DFT results

a learned potential, harmonic, on a structure that the potential relaxed and DFT didn't predicts that orthorhombic Ir$_{2}$SnGe (No. 59) has a lowest optical phonon at Γ (negative if imaginary) by a learned potential of 18 cm⁻¹, a highest phonon at Γ without the LO shift by a learned potential of 258 cm⁻¹, a lowest phonon among the waves that double the cell (negative if imaginary) by a learned potential of -45 cm⁻¹, a most imaginary phonon (negative, or 0 if there is none) by a learned potential of -45 cm⁻¹ and a top of the phonon spectrum by a learned potential of 277 cm⁻¹.
PET-MAD, harmonic (on a structure that the potential relaxed and DFT didn't) predicts that cubic NaCaSb (No. 216) has a lowest optical phonon at Γ (negative if imaginary) by a learned potential of 157 cm⁻¹, a highest phonon at Γ without the LO shift by a learned potential of 175 cm⁻¹, a lowest phonon among the waves that double the cell (negative if imaginary) by a learned potential of 60 cm⁻¹, a most imaginary phonon (negative, or 0 if there is none) by a learned potential of 0 cm⁻¹, a top of the phonon spectrum by a learned potential of 222 cm⁻¹ and a mean phonon frequency by a learned potential of 136 cm⁻¹.
a learned potential, harmonic, on a structure that the potential relaxed and DFT didn't predicts that rhombohedral ZnAl$_{3}$ZrN$_{5}$ (No. 160) has a lowest optical phonon at Γ (negative if imaginary) by a learned potential of 49 cm⁻¹, a highest phonon at Γ without the LO shift by a learned potential of 906 cm⁻¹, a lowest phonon among the waves that double the cell (negative if imaginary) by a learned potential of 29 cm⁻¹, a most imaginary phonon (negative, or 0 if there is none) by a learned potential of 0 cm⁻¹, a top of the phonon spectrum by a learned potential of 910 cm⁻¹ and a mean phonon frequency by a learned potential of 456 cm⁻¹.
a learned potential, harmonic, on a structure that the potential relaxed and DFT didn't predicts that MgSb2O6 (P42/mnm) has a lowest optical phonon at Γ (negative if imaginary) by a learned potential of 116 cm⁻¹, a highest phonon at Γ without the LO shift by a learned potential of 839 cm⁻¹, a lowest phonon among the waves that double the cell (negative if imaginary) by a learned potential of 73 cm⁻¹, a most imaginary phonon (negative, or 0 if there is none) by a learned potential of 0 cm⁻¹, a top of the phonon spectrum by a learned potential of 870 cm⁻¹ and a mean phonon frequency by a learned potential of 432 cm⁻¹.
a learned potential, harmonic, on a structure that the potential relaxed and DFT didn't gives hexagonal NaYPt$_{2}$P$_{2}$ (No. 194) a lowest optical phonon at Γ (negative if imaginary) by a learned potential of 26 cm⁻¹, a highest phonon at Γ without the LO shift by a learned potential of 346 cm⁻¹, a lowest phonon among the waves that double the cell (negative if imaginary) by a learned potential of 17 cm⁻¹, a most imaginary phonon (negative, or 0 if there is none) by a learned potential of 0 cm⁻¹, a top of the phonon spectrum by a learned potential of 379 cm⁻¹ and a mean phonon frequency by a learned potential of 169 cm⁻¹.
PET-MAD, harmonic, on a structure that the potential relaxed and DFT didn't gives monoclinic ThBC (No. 12) a lowest optical phonon at Γ (negative if imaginary) by a learned potential of 98 cm⁻¹, a highest phonon at Γ without the LO shift by a learned potential of 1271 cm⁻¹, a lowest phonon among the waves that double the cell (negative if imaginary) by a learned potential of 64 cm⁻¹, a most imaginary phonon (negative, or 0 if there is none) by a learned potential of 0 cm⁻¹, a top of the phonon spectrum by a learned potential of 1271 cm⁻¹ and a mean phonon frequency by a learned potential of 395 cm⁻¹.
a learned potential, harmonic, on a structure that the potential relaxed and DFT didn't predicts that trigonal CaBe$_{2}$Sb$_{2}$ (No. 164) (element: Sb) has a lowest optical phonon at Γ (negative if imaginary) by a learned potential of 50 cm⁻¹, a highest phonon at Γ without the LO shift by a learned potential of 425 cm⁻¹, a lowest phonon among the waves that double the cell (negative if imaginary) by a learned potential of -14 cm⁻¹, a most imaginary phonon (negative, or 0 if there is none) by a learned potential of -14 cm⁻¹ and a top of the phonon spectrum by a learned potential of 461 cm⁻¹.
a learned potential, harmonic, on a structure that the potential relaxed and DFT didn't gives cubic Pb$_{3}$GeS$_{4}$ (No. 198) a lowest optical phonon at Γ (negative if imaginary) by a learned potential of 27 cm⁻¹, a highest phonon at Γ without the LO shift by a learned potential of 312 cm⁻¹, a lowest phonon among the waves that double the cell (negative if imaginary) by a learned potential of 19 cm⁻¹, a most imaginary phonon (negative, or 0 if there is none) by a learned potential of 0 cm⁻¹, a top of the phonon spectrum by a learned potential of 313 cm⁻¹ and a mean phonon frequency by a learned potential of 145 cm⁻¹.
PET-MAD, harmonic (on a structure that the potential relaxed and DFT didn't) predicts that monoclinic Li$_{3}$BN$_{2}$ (lithium nitridoborate) (No. 12) has a lowest optical phonon at Γ (negative if imaginary) by a learned potential of 32 cm⁻¹, a highest phonon at Γ without the LO shift by a learned potential of 1696 cm⁻¹, a lowest phonon among the waves that double the cell (negative if imaginary) by a learned potential of -111 cm⁻¹, a most imaginary phonon (negative, or 0 if there is none) by a learned potential of -111 cm⁻¹ and a top of the phonon spectrum by a learned potential of 1798 cm⁻¹.
PET-MAD, harmonic (on a structure that the potential relaxed and DFT didn't) gives Ni2Te (R-3m) a lowest optical phonon at Γ (negative if imaginary) by a learned potential of 59 cm⁻¹, a highest phonon at Γ without the LO shift by a learned potential of 266 cm⁻¹, a lowest phonon among the waves that double the cell (negative if imaginary) by a learned potential of -30 cm⁻¹, a most imaginary phonon (negative, or 0 if there is none) by a learned potential of -30 cm⁻¹ and a top of the phonon spectrum by a learned potential of 272 cm⁻¹.
a learned potential, harmonic, on a structure that the potential relaxed and DFT didn't predicts that trigonal BaBeSi$_{3}$O$_{8}$ (No. 143) (element: Ba) has a lowest optical phonon at Γ (negative if imaginary) by a learned potential of 17 cm⁻¹, a highest phonon at Γ without the LO shift by a learned potential of 1263 cm⁻¹, a lowest phonon among the waves that double the cell (negative if imaginary) by a learned potential of 16 cm⁻¹, a most imaginary phonon (negative, or 0 if there is none) by a learned potential of 0 cm⁻¹, a top of the phonon spectrum by a learned potential of 1351 cm⁻¹ and a mean phonon frequency by a learned potential of 527 cm⁻¹.
a learned potential, harmonic, on a structure that the potential relaxed and DFT didn't predicts that ZrMoGe (I4/mmm) (element: Mo) has a lowest optical phonon at Γ (negative if imaginary) by a learned potential of 118 cm⁻¹, a highest phonon at Γ without the LO shift by a learned potential of 268 cm⁻¹, a lowest phonon among the waves that double the cell (negative if imaginary) by a learned potential of -85 cm⁻¹, a most imaginary phonon (negative, or 0 if there is none) by a learned potential of -85 cm⁻¹ and a top of the phonon spectrum by a learned potential of 291 cm⁻¹.